Hg₅S₄Te (No. 82) / LDA / volume 26.7 Å³/atom
copper chromium tungsten oxide CuCr₂WO₈ (No. 65) / r²SCAN+U / electrons per atom (filled shells, Cu 3d) 9.1 / band centre from the Fermi level (filled shells, Cu 3d) -4.21 eV / electrons per atom (filled shells, Cr 3d) 4.0 / band centre from the Fermi level (filled shells, Cr 3d) -3.33 eV / electrons per atom (filled shells, W 5d) 2.9 / band centre from the Fermi level (filled shells, W 5d) -5.51 eV
Fe-Al compound Fe₅Al₈ (No. 217), evaluated at temperature T = 300 K / r²SCAN / median free path (heat carriers) 3.9 nm / median speed (heat carriers) 2.9 km/s / median lifetime (heat carriers) 1.4 ps
V12Pt3Si (Pmmm) / r²SCAN / nearest neighbours (V–V) 2.32 Å / nearest neighbours (V–Si) 2.60 Å / nearest neighbours (V–Pt) 2.64 Å
magnesium molybdenum oxide MgMoO (No. 46) / r²SCAN / net magnetic moment 0.07 μB/atom
VMg₂SbO₆ (No. 146) / r²SCAN / quadrupole coupling size (Sb) 3.73 MHz / highest NQR line (Sb) 1.12 MHz
cadmium aluminum bismuth oxide Cd₂AlBiO₆ (No. 146) / PBE0+SOC / lowest optical phonon at the zone centre (negative if imaginary) 86.25 cm⁻¹
orthorhombic TiTb₂O₅ / r²SCAN / bulk over shear modulus 2.10 / longitudinal sound speed 5.99 km/s / transverse sound speed 3.23 km/s / mean sound speed 3.61 km/s / Debye temperature 451 K / minimum lattice thermal conductivity 1.2 W/(m K)